Computed values

Sc3CoSi3 (space group C2/m) / r2SCAN / density of states at the Fermi level 0.44 per eV per atom
BaAg2SnAs (space group I4mm) / r2SCAN+rVV10 / density of states at the Fermi level 0.25 per eV per atom
Ni9RuAl2 (space group P4/mmm) / r2SCAN / density of states at the Fermi level 0.72 per eV per atom
Mo3Cr3Ga2 (space group Pmm2) / r2SCAN / density of states at the Fermi level 0.47 per eV per atom
Rh2CuB (space group Cmcm) / r2SCAN / density of states at the Fermi level 0.67 per eV per atom
CaNi2Sn3 (space group C2/m) / r2SCAN / density of states at the Fermi level 0.41 per eV per atom
Sc3Rh4Si4 (space group Immm) / r2SCAN / density of states at the Fermi level 0.44 per eV per atom
Pd2Pt5In (space group Pbam) / r2SCAN / density of states at the Fermi level 1.15 per eV per atom